DFT results

| compound | space group | functional | result |
|---|---|---|---|
| zirconium ditelluride (ZrTe$_2$) | P6$_3$mc, no. 186 | r²SCAN+rVV10 | elastic constant C$_{11}$ 71.7 GPa; elastic constant C$_{12}$ 15.6 GPa; elastic constant C$_{13}$ 10.0 GPa; elastic constant C$_{33}$ 34.4 GPa; elastic constant C$_{44}$ 7.7 GPa |
| Zr$_4$C$_3$ | C2/m, no. 12 | r²SCAN | elastic constant C$_{11}$ 337 GPa; elastic constant C$_{12}$ 95.4 GPa; elastic constant C$_{13}$ 89.5 GPa; elastic constant C$_{22}$ 344 GPa; elastic constant C$_{23}$ 91.3 GPa; elastic constant C$_{33}$ 339 GPa |
| ordered Mg$_{0.5}$Zn$_{0.5}$Zr$_3$ | P4/mmm, no. 123 | r²SCAN | elastic constant C$_{11}$ 130 GPa; elastic constant C$_{12}$ 66.7 GPa; elastic constant C$_{13}$ 65.0 GPa; elastic constant C$_{33}$ 133 GPa; elastic constant C$_{44}$ 55.1 GPa; elastic constant C$_{66}$ 54.5 GPa |
| cubic sodium thiophosphate | - | r²SCAN | elastic constant C$_{11}$ 51.3 GPa; elastic constant C$_{12}$ 14.5 GPa; elastic constant C$_{44}$ 1.2 GPa |
| Ba$_2$TeF$_2$ | I4/mmm, no. 139 | r²SCAN+rVV10 | elastic constant C$_{11}$ 88.0 GPa; elastic constant C$_{12}$ 19.8 GPa; elastic constant C$_{13}$ 31.0 GPa; elastic constant C$_{33}$ 64.6 GPa; elastic constant C$_{44}$ 21.5 GPa; elastic constant C$_{66}$ 19.3 GPa |
| Y2OS2 | P21/c | r²SCAN | elastic constant C$_{46}$ -1.1 GPa |
| C12H7CuN6O2 | P21 | r²SCAN+rVV10 | elastic constant C$_{46}$ -1.5 GPa |
| C2H12FeN10O6 | P-1 | r²SCAN+rVV10 | elastic constant C$_{44}$ 10.4 GPa; elastic constant C$_{55}$ 22.7 GPa; elastic constant C$_{66}$ 15.4 GPa; elastic constant C$_{14}$ 1.4 GPa; elastic constant C$_{15}$ -9.6 GPa; elastic constant C$_{16}$ -23.4 GPa |
| CaC$_8$O$_4$F$_4$·4H$_2$O | P2$_1$/m, no. 11 | r²SCAN+rVV10 | elastic constant C$_{46}$ 0.3 GPa |
| SrCa2LaRh | P4/mmm | r²SCAN | elastic constant C$_{11}$ 47.6 GPa; elastic constant C$_{12}$ 15.6 GPa; elastic constant C$_{13}$ 20.8 GPa; elastic constant C$_{33}$ 77.6 GPa; elastic constant C$_{44}$ 17.5 GPa; elastic constant C$_{66}$ 10.7 GPa |
| monoclinic BeHgTe₂ | Cm | r²SCAN+rVV10 | elastic constant C$_{11}$ 92.7 GPa; elastic constant C$_{12}$ 25.0 GPa; elastic constant C$_{13}$ 34.1 GPa; elastic constant C$_{22}$ 81.0 GPa; elastic constant C$_{23}$ 39.2 GPa; elastic constant C$_{33}$ 88.2 GPa |
| TiPd5Ge | P4/mmm | r²SCAN | elastic constant C$_{11}$ 253 GPa; elastic constant C$_{12}$ 147 GPa; elastic constant C$_{13}$ 139 GPa; elastic constant C$_{33}$ 248 GPa; elastic constant C$_{44}$ 83.5 GPa; elastic constant C$_{66}$ 94.4 GPa |
| Al$_2$Fe$_3$Mn | Cmmm, no. 65 | r²SCAN | elastic constant C$_{11}$ 148 GPa; elastic constant C$_{12}$ 110 GPa; elastic constant C$_{13}$ 123 GPa; elastic constant C$_{22}$ 208 GPa; elastic constant C$_{23}$ 80.2 GPa; elastic constant C$_{33}$ 188 GPa |
| C11H20N2O3 | P1 | r²SCAN+rVV10 | elastic constant C$_{44}$ 10.3 GPa; elastic constant C$_{55}$ 5.6 GPa; elastic constant C$_{66}$ 10.7 GPa; elastic constant C$_{14}$ -0.8 GPa; elastic constant C$_{15}$ -0.9 GPa; elastic constant C$_{16}$ -2.6 GPa |
| Ti$_6$C$_5$ | C2/m, no. 12 | r²SCAN | elastic constant C$_{46}$ 10.4 GPa |
| Ir$_2$ThGe$_2$ | P4/nmm, no. 129 | r²SCAN | elastic constant C$_{11}$ 276 GPa; elastic constant C$_{12}$ 132 GPa; elastic constant C$_{13}$ 153 GPa; elastic constant C$_{33}$ 277 GPa; elastic constant C$_{44}$ 78.2 GPa; elastic constant C$_{66}$ 64.1 GPa |